Calculated properties

Formula  Symmetry  Theory  Unit-cell volume [Å³]  Number of formula units Z  Volume per atom [Å³]
GaPO4  C2  r2SCAN  614.5  6  17.07